Calculations on Sr4Pt (Pm-3m) with DFT-r2SCAN yield a formation energy of -0.44 eV/atom.
Calculations on TlAg16B15Se32 (I-4) with DFT-r2SCAN yield a formation energy of -0.12 eV/atom.
Calculations on Ca3Ga8Al3 (Immm) with DFT-r2SCAN yield a formation energy of -0.39 eV/atom.
Calculations on BaCuN (P42/mmc) with DFT-r2SCAN yield a formation energy of -0.39 eV/atom.
Calculations on Sc3LiIn3Si2 (P-62m) with DFT-r2SCAN yield a formation energy of -0.49 eV/atom.
With SOGGA11, we obtain for Cs2HgPbSe4 (I-4) a formation energy of -0.58 eV/atom.
With DFT-PBEsol, we obtain for BaCaLaNbO6 (Cm) a formation energy of -3.07 eV/atom.
Calculations on NaBO2 (I-42d) with DFT-r2SCAN yield a formation energy of -2.36 eV/atom. Measurements on NaBO2 (R-3c) find a formation enthalpy of -977 kJ/mol, or -2.53 eV/atom (298.15 K).
With r2SCAN+rVV10, we obtain for C17H17N3O2 (Pc) a formation energy of -0.13 eV/atom.
Calculations on RhB (Pnma) with DFT-r2SCAN yield a formation energy of -0.36 eV/atom.
Calculations on ZrAu2 (I4/mmm) with vdW-DF3-opt2 yield a formation energy of -0.64 eV/atom.
With DFT-r2SCAN, we obtain for Ti2Rh2Zn (Immm) a formation energy of -0.57 eV/atom.